First-principles data

Ba₃Hg₂O₅ in P3̄m1, trigonal | r²SCAN+rVV10 (remark: without LO-TO splitting) | maximum zone-center phonon frequency (no LO-TO splitting) 717 cm⁻¹
Sc₂Rh₅CuB₂ in I4/mmm, tetragonal | r²SCAN | heat of formation -0.7 eV/atom
TlCuTiTe₃ in P2₁/m, monoclinic | HSE06 | calculated energy gap 0.5 eV
SrZnSb₂ in I4/mmm, tetragonal | r²SCAN | crystallographic density Dx 5.88 g/cm³ | E_compound − E_competing phases 5 meV/atom | cohesive energy Ec 2.77 eV/atom | electronic density of states at the Fermi level N(EF) 0.13 per eV per atom